PET-OMat-S (machine-learned potential) predicts that Cd2SSe (#156) has a volume of the conventional unit cell of 112.0 Å³, a number of atoms in the cell of 4 and a volume per atom of 28.00 Å³.